DFT results

SmCo4B4 (P42/n, #86); r²SCAN (remark: 4f moments left out; the magnetic order is undecided); largest site-resolved magnetic moment 0.47 μB; magnetization 0.00 T; abs((N_↑ − N_↓)/(N_↑ + N_↓)) at E<sub>F</sub> 0.00 %; energy advantage of parallel spin alignment over the best alternative arrangement -2 meV per magnetic atom
MnFe<sub>3</sub>In<sub>4</sub>O<sub>12</sub> (C2/c, monoclinic); r2SCAN+U+rVV10; largest site-resolved magnetic moment 4.01 μB; magnetization 0.00 T; energy advantage of parallel spin alignment over the best alternative arrangement -54 meV per magnetic atom
FeNiAs4 (P2/m); r²SCAN; largest site-resolved magnetic moment 0.98 μB; magnetization 0.00 T; abs((N_↑ − N_↓)/(N_↑ + N_↓)) at E<sub>F</sub> 0.00 %; energy advantage of parallel spin alignment over the best alternative arrangement -6 meV per magnetic atom
Ni<sub>2</sub>Pd<sub>3</sub> (P-3m1, trigonal); r²SCAN; largest site-resolved magnetic moment 1.11 μB; magnetization 0.00 T; abs((N_↑ − N_↓)/(N_↑ + N_↓)) at E<sub>F</sub> 0.00 %; energy advantage of parallel spin alignment over the best alternative arrangement -6 meV per magnetic atom
TaV<sub>2</sub>O<sub>6</sub> (P4<sub>2</sub>/mnm, tetragonal); r2SCAN+U; largest site-resolved magnetic moment 1.46 μB; magnetization 0.37 T; energy advantage of parallel spin alignment over the best alternative arrangement 5 meV per magnetic atom
Pb<sub>16</sub>Zr<sub>12</sub>Ti<sub>3</sub>OsO<sub>48</sub> (P1, triclinic); r²SCAN (remark: the magnetic order is undecided); largest site-resolved magnetic moment 0.92 μB; magnetization 0.02 T; energy advantage of parallel spin alignment over the best alternative arrangement 0.0 meV per magnetic atom
Ca<sub>2</sub>FeCu<sub>2</sub>ZnAs<sub>4</sub> (P3m1, trigonal); r²SCAN; largest site-resolved magnetic moment 3.18 μB; energy advantage of parallel spin alignment over the best alternative arrangement -277 meV per magnetic atom
AgGaSiO<sub>5</sub> (Pc, monoclinic); r²SCAN (remark: the magnetic order is undecided); largest site-resolved magnetic moment 0.52 μB; magnetization 0.10 T; energy advantage of parallel spin alignment over the best alternative arrangement 0.0 meV per magnetic atom
AlVO<sub>3</sub> (R-3, rhombohedral); r2SCAN+U (remark: the magnetic order is undecided); largest site-resolved magnetic moment 1.49 μB; magnetization 0.00 T
Sn<sub>2</sub>MoO<sub>6</sub> (P2<sub>1</sub>/c, monoclinic); HSE06; largest site-resolved magnetic moment 1.09 μB; magnetization 0.00 T; energy advantage of parallel spin alignment over the best alternative arrangement -11 meV per magnetic atom
CoIn (P4/nmm); PBEsol (remark: the magnetic order is undecided); largest site-resolved magnetic moment 1.55 μB; magnetization 0.48 T; abs((N_↑ − N_↓)/(N_↑ + N_↓)) at E<sub>F</sub> 47 %; energy advantage of parallel spin alignment over the best alternative arrangement 2 meV per magnetic atom
Bi1 Cr1 Nd3 Tb3 Te1 (#174); PBEsol (remark: 4f moments left out); largest site-resolved magnetic moment 2.30 μB; magnetization 0.00 T; abs((N_↑ − N_↓)/(N_↑ + N_↓)) at E<sub>F</sub> 0.00 %; energy advantage of parallel spin alignment over the best alternative arrangement -29 meV per magnetic atom
Cu<sub>8</sub>Fe<sub>2</sub>O<sub>7</sub> (C2, monoclinic); r2SCAN+U; largest site-resolved magnetic moment 3.64 μB; magnetization 0.00 T; energy advantage of parallel spin alignment over the best alternative arrangement -230 meV per magnetic atom
PrNdSb (I4/mmm); r²SCAN (remark: 4f moments left out); largest site-resolved magnetic moment 0.25 μB; magnetization 0.10 T; abs((N_↑ − N_↓)/(N_↑ + N_↓)) at E<sub>F</sub> 33 %; energy advantage of parallel spin alignment over the best alternative arrangement 7 meV per magnetic atom
HgTa<sub>2</sub>S<sub>4</sub> (R32, rhombohedral); r2SCAN+rVV10 (remark: the magnetic order is undecided); largest site-resolved magnetic moment 0.15 μB; magnetization 0.03 T; abs((N_↑ − N_↓)/(N_↑ + N_↓)) at E<sub>F</sub> 8 %; energy advantage of parallel spin alignment over the best alternative arrangement 0.0 meV per magnetic atom
Zn<sub>4</sub>Cr<sub>3</sub>P<sub>8</sub>O<sub>28</sub>Se (P1, triclinic); r2SCAN+U (remark: the magnetic order is undecided); largest site-resolved magnetic moment 3.07 μB; magnetization 0.09 T; energy advantage of parallel spin alignment over the best alternative arrangement 0.0 meV per magnetic atom